Computed values

HoHBr2 (P63/mmc, hexagonal)
functional: rev-vdW-DF2
remark: 4f moments left out
net magnetic moment: 0.00 μB/formula unit

Li2Sr3Ni3P2 (R-3m, rhombohedral)
functional: r²SCAN
remark: the magnetic order is undecided
net magnetic moment: 0.97 μB/formula unit

Fe2Co3Ni (C2/m, monoclinic)
functional: PBEsol+SOC
remark: another spin order may be lower
net magnetic moment: 10.48 μB/formula unit

Mn3SnC (Pm-3m, cubic)
functional: r²SCAN
net magnetic moment: 0.00 μB/formula unit

HfMn3Ga8 (P3m1, trigonal)
functional: MS1
remark: another spin order may be lower
net magnetic moment: 11.40 μB/formula unit

NbMoC (Fdd2, orthorhombic)
functional: r²SCAN
net magnetic moment: 0.00 μB/formula unit

CrVO4-type InVO4
functional: r²SCAN
net magnetic moment: 0.00 μB/formula unit

MgSnFeF6 (C2)
functional: HSE06
net magnetic moment: 4.00 μB/formula unit